First-principles data

We ran MS-B86bl on MgZr2Rh [P4mm, #99] and found that its DOS within ~0.2 eV of EF is 0.500 states/eV per atom and its mean carrier speed at the Fermi energy is 3.917 10⁵ m/s.
When VSn [P6/mmm, #191] (+2% biaxial strain in (10-10), no Poisson relaxation) is calculated with PBEsol, the DOS within ~0.2 eV of EF is 0.863 states/eV per atom, the E_strained − E_unstrained is 12.80 meV atom⁻¹ and the avg. in-plane stress (+ = tension) is 5.194 GPa.
When TiW2Al5 [P4/mmm, #123] (+0.5% uniaxial strain parallel to [110]) is calculated with optB88-vdW, the DOS within ~0.2 eV of EF is 0.637 states/eV per atom.
We ran WC+SOC on NaCl-type ScSe (+1.5% biaxial strain in (110), no Poisson relaxation) and found that its DOS within ~0.2 eV of EF is 0.663 states/eV per atom and its mean carrier speed at the Fermi energy is 6.115 10⁵ m/s.
When hcp Ir [P6_3/mmc, #194] is calculated with TM, the DOS within ~0.2 eV of EF is 1.167 states/eV per atom and the structural energy difference ΔE relative to the fcc phase is 89.67 meV atom⁻¹.
When ScVIr6 [P4/mmm, #123] is calculated with PBEsol, the DOS within ~0.2 eV of EF is 0.756 states/eV per atom.
We ran r²SCAN on Hf2Sn [I4/mmm, #139] (lattice parameters set to Ti2Sn values) and found that its DOS within ~0.2 eV of EF is 0.397 states/eV per atom, its mean carrier speed at the Fermi energy is 3.750 10⁵ m/s, its isotropically averaged Drude plasma energy is 3.057 eV, its free-carrier plasma energy in the ab plane is 2.723 eV, its c-axis unscreened plasma energy is 3.635 eV and its ⟨ρλ⟩ (orientational average) is 26.60 10⁻¹⁶ Ω m².
When MoZr2TiN2 [Amm2] is calculated with PBEsol, the DOS within ~0.2 eV of EF is 0.580 states/eV per atom.
We ran PBEsol on LaLuAsBi [R3m, #160] and found that its DOS within ~0.2 eV of EF is 0.190 states/eV per atom and its mean carrier speed at the Fermi energy is 5.859 10⁵ m/s.
We ran PBEsol on the (110) surface of V5RhPt4 [P4/mmm] (7.6 Å film) and found that its DOS within ~0.2 eV of EF is 1.367 states/eV per atom.
We ran PBEsol on PdMn8 [I4/mmm, #139] and found that its DOS within ~0.2 eV of EF is 1.270 states/eV per atom, its GH is 140.4 GPa, its E_VRH is 361.6 GPa, its C11 is 491.9 GPa, its C12 is 128.3 GPa and its C13 is 226.4 GPa.
We ran PBEsol on Cu2ZnPbSe4 [I-4, #82] (P = 2 GPa) and found that its DOS within ~0.2 eV of EF is 0.283 states/eV per atom.
When CoNi5 [Cmmm, #65] (lattice parameters set to CoCu5 values) is calculated with LDA, the DOS within ~0.2 eV of EF is 1.611 states/eV per atom, the spin polarization near the Fermi level is -78.91 % and the highest spin moment of any atom is 1.742 μ_B.
We ran PBEsol+SOC on BaY4Ca [P4/mmm] and found that its DOS within ~0.2 eV of EF is 1.766 states/eV per atom.
When BaNiPb2 [Cmcm, #63] (+1% uniaxial strain parallel to [100]) is calculated with HSE03, the DOS within ~0.2 eV of EF is 0.550 states/eV per atom, the E_strained − E_unstrained is 0.477 meV atom⁻¹ and the uniaxial normal stress (compression negative) is 0.515 GPa.
We ran r²SCAN on ZrTaC2 [R-3m, #166] and found that its DOS within ~0.2 eV of EF is 0.271 states/eV per atom, its mean carrier speed at the Fermi energy is 7.640 10⁵ m/s, its isotropically averaged Drude plasma energy is 6.223 eV, its free-carrier plasma energy in the ab plane is 6.080 eV, its c-axis unscreened plasma energy is 6.500 eV and its ⟨ρλ⟩ (orientational average) is 10.54 10⁻¹⁶ Ω m².
When Au2HgSnS2Te2 [Fmm2, #42] is calculated with LDA, the DOS within ~0.2 eV of EF is 0.152 states/eV per atom.
When ScPtC2 [P4/nmm] is calculated with OFR2, the DOS within ~0.2 eV of EF is 0.278 states/eV per atom.
We ran OFR2 on ordered WSi0.5Ge0.5 [P2/m, #10] and found that its DOS within ~0.2 eV of EF is 0.636 states/eV per atom and its mean carrier speed at the Fermi energy is 6.686 10⁵ m/s.
We ran BEEF-vdW on Mo6PtCu [Pm-3, #200] and found that its DOS within ~0.2 eV of EF is 0.912 states/eV per atom.
When Zr2Al [I4/mcm] (+1.5% uniaxial strain along [100]) is calculated with HSE06, the DOS within ~0.2 eV of EF is 0.843 states/eV per atom, the E_strained − E_unstrained is 1.163 meV atom⁻¹ and the uniaxial normal stress (compression negative) is 1.252 GPa.
When Co2Ni2GeSi [P4mm, #99] is calculated with PBEsol, the DOS within ~0.2 eV of EF is 1.177 states/eV per atom, the spin polarization near the Fermi level is -38.34 %, the GH is 49.75 GPa, the E_VRH is 138.0 GPa, the C11 is 231.3 GPa and the C12 is 200.5 GPa.
We ran PBEsol on CrPt6Sb [P4/mmm] and found that its DOS within ~0.2 eV of EF is 1.042 states/eV per atom, its spin polarization near the Fermi level is 55.76 % and its highest spin moment of any atom is 2.748 μ_B.
When TiSe3 [Cmcm] is calculated with vdW-DF2, the DOS within ~0.2 eV of EF is 0.086 states/eV per atom.
We ran SOGGA on MnP-type NiSi [Pnma, #62] (+1.5% uniaxial strain parallel to [010]) and found that its DOS within ~0.2 eV of EF is 0.242 states/eV per atom, its E_strained − E_unstrained is 0.970 meV atom⁻¹ and its uniaxial normal stress (compression negative) is 1.806 GPa.
We ran vdW-DF3-opt1 on epsilon-TiO (+1.5% biaxial strain in (0001), no Poisson relaxation) (remark: doubtful: the average over energy may be far from the value at the Fermi level itself, and can even change the other way) and found that its DOS within ~0.2 eV of EF is 0.162 states/eV per atom.
When Ti2Cu3Al [Cmmm, #65] is calculated with BLYP, the DOS within ~0.2 eV of EF is 0.740 states/eV per atom, the spin polarization near the Fermi level is 7.54 % and the highest spin moment of any atom is 0.581 μ_B.
When Pd2B [P6_3/mmc, #194] is calculated with r²SCAN, the DOS within ~0.2 eV of EF is 0.522 states/eV per atom.
When TiPd2NiGe2 [P-4m2, #115] is calculated with rMS-RPBEl, the DOS within ~0.2 eV of EF is 1.050 states/eV per atom.
When Ti6RuCu [I4/mmm, #139] is calculated with LDA (remark: doubtful: the average over energy may be far from the value at the Fermi level itself, and can even change the other way), the DOS within ~0.2 eV of EF is 1.015 states/eV per atom.
When Hf5AlC2 [P-6m2] is calculated with LDA, the DOS within ~0.2 eV of EF is 0.392 states/eV per atom.
When Y3Pt2Ga4 [C2/m, #12] is calculated with mTASK, the DOS within ~0.2 eV of EF is 0.252 states/eV per atom.